At the r²SCAN+U+rVV10 level, Rb2CaMnBr6 in R-3 shows a field gradient Vzz (Br) of 14.3 ×10²¹ V/m², a field gradient's asymmetry (Br) of 0.06, a quadrupole coupling size (Br) of 107 MHz and a highest NQR line (Br) of 53.3 MHz. At the r²SCAN+rVV10 level, MgTeO3·6H2O in R3 shows a field gradient Vzz (Mg) of -0.025 ×10²¹ V/m², a field gradient's asymmetry (Mg) of 0.00, a quadrupole coupling size (Mg) of 0.121 MHz, a highest NQR line (Mg) of 0.036 MHz, a field gradient Vzz (Te) of -44.5 ×10²¹ V/m² and a field gradient's asymmetry (Te) of 0.00. At the r2SCAN level, CaYPt4In2 in P-6m2 shows a field gradient Vzz (Ca) of -1.56 ×10²¹ V/m², a field gradient's asymmetry (Ca) of 0.00, a quadrupole coupling size (Ca) of 1.54 MHz, a highest NQR line (Ca) of 0.330 MHz, a field gradient Vzz (Y) of -4.15 ×10²¹ V/m² and a field gradient's asymmetry (Y) of 0.00. According to r2SCAN, Be2(BO3)Cl in R-3c has a field gradient Vzz (Cl) of 13.5 ×10²¹ V/m², a field gradient's asymmetry (Cl) of 0.00, a quadrupole coupling size (Cl) of 26.8 MHz and a highest NQR line (Cl) of 13.4 MHz. At the r2SCAN level, monoclinic lanthanum chromium carbide La2Cr2C3 in C2/m shows a field gradient Vzz (La) of 10.7 ×10²¹ V/m², a field gradient's asymmetry (La) of 0.87, a quadrupole coupling size (La) of 53.4 MHz, a highest NQR line (La) of 10.5 MHz, a field gradient Vzz (Cr) of 4.51 ×10²¹ V/m² and a field gradient's asymmetry (Cr) of 0.77. At the r2SCAN level, tetragonal calcium yttrium arsenide CaY2As2 in P4/mbm shows a field gradient Vzz (Ca) of -1.30 ×10²¹ V/m², a field gradient's asymmetry (Ca) of 0.00, a quadrupole coupling size (Ca) of 1.29 MHz, a highest NQR line (Ca) of 0.276 MHz, a field gradient Vzz (Y) of -4.57 ×10²¹ V/m² and a field gradient's asymmetry (Y) of 0.90. At the r²SCAN+U level, monoclinic potassium cobalt tin oxide KCoSnO4 in P2/m shows a field gradient Vzz (K) of -5.08 ×10²¹ V/m², a field gradient's asymmetry (K) of 0.43, a quadrupole coupling size (K) of 7.41 MHz, a highest NQR line (K) of 3.82 MHz, a field gradient Vzz (Co) of 2.78 ×10²¹ V/m² and a field gradient's asymmetry (Co) of 0.99. At the r2SCAN level, monoclinic Ca-Pt-Ga compound Ca8Pt2Ga in C2/m shows a field gradient Vzz (Ga) of 0.99 ×10²¹ V/m², a field gradient's asymmetry (Ga) of 0.71, a quadrupole coupling size (Ga) of 4.10 MHz and a highest NQR line (Ga) of 2.22 MHz.